Simulation summary

r2SCAN predicts that TaNi2Ag (space group P4/mmm, tetragonal) (on the lattice of VNi2Ag) has a lowest zone-centre optic mode frequency (negative when imaginary) of 110.3 cm^-1. r2SCAN+U gives PrNiO3 (space group R-3c) an ε2^inter(0.5 eV) of 4.0, an ε2^inter(0.75 eV) of 4.7, an ε2^inter(1 eV) of 6.8, an ε2^inter(1.25 eV) of 7.7, an ε2^inter(1.5 eV) of 5.7 and an ε2^inter(2 eV) of 3.5. r2SCAN gives Mg(HSO4)2 (space group P21/c) an E_above_hull of 0.0 meV atom⁻¹, an energy of cohesion of 4.34 eV/atom and a ρ of 2.48 g/cm³. HSE06+D3(BJ) predicts that C28H15N5 (space group P-1, triclinic) (at 1.5 GPa) (remark: doubtful) has a theoretical band-gap energy of 0.4 eV. r2SCAN predicts that MgNi2Ge2 (space group I4/mmm) has a Ni 3d electron count per atom (filled states) of 8.9, a band center ε_3d − EF of occupied Ni states of -2.30 eV, a Ge 4s electron count per atom (filled states) of 1.5, a band center ε_4s − EF of occupied Ge states of -9.51 eV, a Ge 4p electron count per atom (filled states) of 3.4 and a band center ε_4p − EF of occupied Ge states of -3.95 eV. r2SCAN predicts that MgCd4O5 (space group I-4, tetragonal) has a vibrational frequency with the highest IR intensity of 368 cm^-1, an infrared intensity IIR of the strongest IR-active phonon of 2193 km/mol, a total infrared intensity of 5346 km/mol and a wavenumber of the highest-lying longitudinal polar phonon of 554 cm^-1. r2SCAN+rVV10 gives GdSI (space group Pmmn, orthorhombic) (at 600 K) a lattice thermal conductivity along the b axis of 1.2 W/m·K. r2SCAN predicts that Sr2GdRuO6 (space group P21/c) has a hole effective mass at 8 degrees from the direction perpendicular to the ab plane of 2.2 mₑ, a m*h,b of 4.1 mₑ and a hole effective mass at 8° from the a axis of 4.4 mₑ. r2SCAN+rVV10 gives the ScAl3 (111)/Cu2CdSnS4 (103) interface, coincidence cell 3 (remark: this method failed a lab check: work of separation) an ideal work of separation of 1.43 J/m^2. TASK predicts that MgCd2Te3 (space group C2, monoclinic) (+3% shear strain between [100] and [010]) has an electron band mass of 0.14 mₑ. r2SCAN with spin–orbit coupling gives AgGeBO4 (space group I-4, tetragonal) a valence-band spin splitting Δv of 69 meV and a spin-splitting energy ΔE (CB) of 0.00 meV. r2SCAN predicts that Ta14NbRh (space group Cmmm) has a ρ of 16.01 g/cm³, an E_hull (compound itself excluded from the hull) of 15 meV atom⁻¹, an energy of cohesion of 7.79 eV/atom and an electronic density of states at the Fermi level N(EF) of 1.01 per eV per atom.